V3Ni intermetallic (Pm-3n), -3% uniaxial strain along [111]
functional: DFT (r2SCAN)
calculated bandgap: 0.00 eV
observed: unstrained V3Ni (A15, Pm-3n): band gap 0 eV (a metal, no gap)

Li2O (Fm-3m), (110) surface, 11.3 Å film
functional: GW (G0W0@PBE)
remark: doubtful
calculated bandgap: 5.84 eV
observed: bulk Li2O (Fm-3m): band gap 8.0 eV (single crystal)

GeTe (Pnma)
functional: hybrid DFT (HSE06)
calculated bandgap: 0.64 eV
observed: GeTe (R3m): optical gap 0.8 eV (crystalline, approximate absorption edge, probably Burstein-shifted above the true gap)

C9H10N4O4 (P-1)
functional: hybrid DFT (HSE06)
calculated bandgap: 2.65 eV